LaB3O6 (space group C2/c, #15)
functional: r2SCAN+rVV10
unit-cell volume (Z = 4): 417.6 Å³

Mg2Hg4S3Te3 (space group P3m1, #156)
functional: PET-MAD-S 1.6 (machine-learned potential)
conventional cell volume: 353.6 Å³
number of atoms in the cell: 12
volume per atom: 29.46 Å³

SO2 (space group P2_1, #4)
functional: r2SCAN+D3(BJ)
unit cell volume (6 atoms): 104.0 Å³

Ag2BrCl3 (space group Pm, #6)
functional: r2SCAN+D3(BJ)
conventional cell volume: 148.3 Å³
number of atoms in the cell: 6

Ta2Mo2S7Te (space group P3m1, #156)
functional: r2SCAN+D3(BJ)
cell volume V: 234.3 Å³
number of formula units Z: 1
volume per atom: 19.52 Å³

Li8SnAs (space group P-3m1, #164)
functional: DFT-PBE
unit-cell volume: 346.0 Å³
number of atoms in the cell: 20

LiAgBr2 (space group P4/mmm)
functional: r2SCAN+rVV10
volume of the unit cell (Z = 1): 90.36 Å³
volume per atom: 22.59 Å³

MoNbS2Se2 (space group Amm2)
functional: rVV10
conventional cell volume (12 atoms): 248.0 Å³

SmAg3Te3 (space group R-3, #148)
functional: r2SCAN+rVV10
unit cell volume (hexagonal axes): 1154 Å³
number of formula units Z: 6

SrNiMnZn (space group R3m)
functional: SCAN+rVV10
cell volume V (hexagonal axes): 252.6 Å³
number of atoms in the cell: 12
volume per atom: 21.05 Å³

Bi2PtTeSe4 (space group P3m1)
functional: r2SCAN+D4
unit cell volume: 216.8 Å³
number of formula units Z: 1
volume per atom: 27.10 Å³

VWSi4 (space group C2/m, #12)
functional: DFT-PBEsol
cell volume V (12 atoms): 155.2 Å³
volume per atom: 12.94 Å³

TiTa (space group Cmmm, #65)
functional: rSCAN
conventional cell volume: 69.93 Å³
number of formula units Z: 2

Sc4Sb3S (space group Cmmm, #65)
functional: r2SCAN+rVV10
volume of the conventional unit cell (16 atoms): 372.5 Å³
volume per atom: 23.28 Å³

BeTe (space group F-43m, #216)
functional: DFT (r2SCAN)
volume of the conventional unit cell: 181.1 Å³
number of atoms in the cell: 8

Sr3P2As4I4 (space group P3m1, #156)
functional: DFT-PBE
unit cell volume (13 atoms): 483.6 Å³
volume per atom: 37.20 Å³

KNCO (space group R3m, #160)
functional: PET-OMat-S (machine-learned potential)
cell volume (hexagonal axes, 12 atoms): 252.3 Å³

cubic perovskite SrHfO3
functional: DFT-PBE
cell volume (Z = 1): 71.20 Å³
volume per atom: 14.24 Å³

ScIn5B2N8 (space group P3m1, #156)
functional: hybrid DFT (HSE06)
unit-cell volume (16 atoms): 210.1 Å³
volume per atom: 13.13 Å³

TiV5Mn6 (space group Cmmm, #65)
functional: DFT (r2SCAN)
unit-cell volume (Z = 2): 316.8 Å³

Li4Sr3SnGeN6 (space group Cm, #8)
functional: DFT (LDA)
cell volume V: 398.7 Å³
number of formula units Z: 2

PtTe7Se32 (space group P1, #1)
functional: r2SCAN+rVV10
conventional cell volume: 1222 Å³
number of formula units Z: 1
volume per atom: 30.56 Å³

NaAsTe2 (space group R3m, #160)
functional: DFT (LDA)
unit-cell volume (hexagonal axes, 12 atoms): 326.6 Å³
volume per atom: 27.22 Å³

Mg2PtO4 (space group Imma, #74)
functional: DFT (r2SCAN)
unit cell volume: 309.7 Å³
number of formula units Z: 4
volume per atom: 11.06 Å³